{"formula": "CuInW2O8", "sg": "C2/c, #15", "xc": "r²SCAN", "Cu a-axis RMS displacement at 298 K [Å]": 0.101, "rms vibrational amplitude of Cu in the b direction at 298 K [Å]": 0.118, "Cu c-axis RMS displacement at 298 K [Å]": 0.086, "In a-axis RMS displacement at 298 K [Å]": 0.066, "rms vibrational amplitude of In in the b direction at 298 K [Å]": 0.074, "In c-axis RMS displacement at 298 K [Å]": 0.073}
{"formula": "TbMnO3", "sg": "Pnma, #62", "xc": "r²SCAN+U", "Tb a-axis RMS displacement at 298 K [Å]": 0.063, "rms vibrational amplitude of Tb in the b direction at 298 K [Å]": 0.067, "Tb c-axis RMS displacement at 298 K [Å]": 0.068, "Mn a-axis RMS displacement at 298 K [Å]": 0.069, "rms vibrational amplitude of Mn in the b direction at 298 K [Å]": 0.058, "Mn c-axis RMS displacement at 298 K [Å]": 0.060}
{"formula": "AgScSeS", "sg": "R3m, #160", "xc": "r²SCAN", "S c-axis RMS displacement at 298 K [Å]": 0.091, "S RMS displacement ⊥ c at 298 K [Å]": 0.102}
{"formula": "double perovskite Eu2HoTaO6", "xc": "r²SCAN", "Eu a-axis RMS displacement at 298 K [Å]": 0.085, "rms vibrational amplitude of Eu in the b direction at 298 K [Å]": 0.084, "Eu c-axis RMS displacement at 298 K [Å]": 0.084, "Ho a-axis RMS displacement at 298 K [Å]": 0.065, "rms vibrational amplitude of Ho in the b direction at 298 K [Å]": 0.063, "Ho c-axis RMS displacement at 298 K [Å]": 0.064}
{"formula": "BaLaAgSe2S", "sg": "Cmcm, #63", "xc": "r²SCAN+rVV10", "Ag a-axis RMS displacement at 298 K [Å]": 0.123, "rms vibrational amplitude of Ag in the b direction at 298 K [Å]": 0.123, "Ag c-axis RMS displacement at 298 K [Å]": 0.107, "Ba a-axis RMS displacement at 298 K [Å]": 0.094, "rms vibrational amplitude of Ba in the b direction at 298 K [Å]": 0.101, "Ba c-axis RMS displacement at 298 K [Å]": 0.131}
{"formula": "HfMoSi", "sg": "Pnma", "xc": "r²SCAN", "Hf a-axis RMS displacement at 298 K [Å]": 0.059, "rms vibrational amplitude of Hf in the b direction at 298 K [Å]": 0.056, "Hf c-axis RMS displacement at 298 K [Å]": 0.058, "Mo a-axis RMS displacement at 298 K [Å]": 0.053, "rms vibrational amplitude of Mo in the b direction at 298 K [Å]": 0.055, "Mo c-axis RMS displacement at 298 K [Å]": 0.049}
{"formula": "KZn4Sb3O12", "sg": "R3", "xc": "r²SCAN", "K c-axis RMS displacement at 298 K [Å]": 0.163, "K RMS displacement ⊥ c at 298 K [Å]": 0.108, "Zn c-axis RMS displacement at 298 K [Å]": 0.084, "Zn RMS displacement ⊥ c at 298 K [Å]": 0.078, "Sb c-axis RMS displacement at 298 K [Å]": 0.059, "Sb RMS displacement ⊥ c at 298 K [Å]": 0.063}
{"formula": "Co2Si(P2O7)2", "sg": "C2/c, #15", "xc": "r²SCAN+U", "Co a-axis RMS displacement at 298 K [Å]": 0.080, "rms vibrational amplitude of Co in the b direction at 298 K [Å]": 0.080, "Co c-axis RMS displacement at 298 K [Å]": 0.092, "Si a-axis RMS displacement at 298 K [Å]": 0.062, "rms vibrational amplitude of Si in the b direction at 298 K [Å]": 0.074, "Si c-axis RMS displacement at 298 K [Å]": 0.065}
{"formula": "FeOF", "sg": "Pnma", "xc": "r²SCAN+U", "Fe a-axis RMS displacement at 298 K [Å]": 0.078, "rms vibrational amplitude of Fe in the b direction at 298 K [Å]": 0.066, "Fe c-axis RMS displacement at 298 K [Å]": 0.084, "O a-axis RMS displacement at 298 K [Å]": 0.097, "rms vibrational amplitude of O in the b direction at 298 K [Å]": 0.074, "O c-axis RMS displacement at 298 K [Å]": 0.091}
{"formula": "Mg4NF5", "sg": "C2/m, #12", "xc": "r²SCAN", "F a-axis RMS displacement at 298 K [Å]": 0.093, "rms vibrational amplitude of F in the b direction at 298 K [Å]": 0.115, "F c-axis RMS displacement at 298 K [Å]": 0.102}
{"formula": "Cs2P2S6", "sg": "Immm, #71", "xc": "r²SCAN+rVV10", "Cs a-axis RMS displacement at 298 K [Å]": 0.157, "rms vibrational amplitude of Cs in the b direction at 298 K [Å]": 0.166, "Cs c-axis RMS displacement at 298 K [Å]": 0.173, "P a-axis RMS displacement at 298 K [Å]": 0.137, "rms vibrational amplitude of P in the b direction at 298 K [Å]": 0.167, "P c-axis RMS displacement at 298 K [Å]": 0.139}
{"formula": "K2MgSn2S6", "sg": "C2/m, #12", "xc": "r²SCAN+rVV10", "K a-axis RMS displacement at 298 K [Å]": 0.147, "rms vibrational amplitude of K in the b direction at 298 K [Å]": 0.149, "K c-axis RMS displacement at 298 K [Å]": 0.122, "Mg a-axis RMS displacement at 298 K [Å]": 0.100, "rms vibrational amplitude of Mg in the b direction at 298 K [Å]": 0.096, "Mg c-axis RMS displacement at 298 K [Å]": 0.128}